## hexagonal close-packed elemental ruthenium (Ru), +0.8% biaxial strain parallel to (0001)
PBEsol+DMFT results
electronic heat capacity coefficient: 2.262 mJ/(mol K²)
experiment: unstrained Ru (A3, P63/mmc): Sommerfeld coefficient = 2.8 mJ/(mol K²)

## orthorhombic Ti4Al (space group Imma)
r²SCAN results
energy above the hull (EAH): 47 meV/atom
cohesive energy per atom: 4.66 eV per atom
N(EF): 0.64 per eV per atom
bare Sommerfeld coefficient: 7.50 mJ/(mol K²)
mass per unit volume: 4.31 g/cm³

## rhombohedral V2Ta3 (space group R-3m)
PBEsol+DMFT results
electronic heat capacity coefficient: 22.345 mJ/(mol K²)

## tetragonal Y2Pt4Zn3Al (space group P-4m2)
r²SCAN results
energy above the hull (EAH): 72 meV/atom
cohesive energy per atom: 4.83 eV per atom
N(EF): 0.46 per eV per atom
bare Sommerfeld coefficient: 10.7 mJ/(mol K²)
mass per unit volume: 10.86 g/cm³
formation energy with SOC: -0.910 eV per atom